Calculated properties

r2SCAN+rVV10 with HSE06 band edges run on antimonselite (antimony(III) selenide), As_Se, site 4c at 0.37 0.25 0.55 finished: zero phonon line (electron capture at charge 0) = 1.24 eV, relaxation energy (electron capture at charge 0) = 0.33 eV, mean phonon energy (electron capture at charge 0) = 13 meV, lower bound on the Huang Rhys factor (electron capture at charge 0) = 24.6, classical barrier to nonradiative capture (electron capture at charge 0) = 0.62 eV, emission peak if radiative (electron capture at charge 0) = 0.91 eV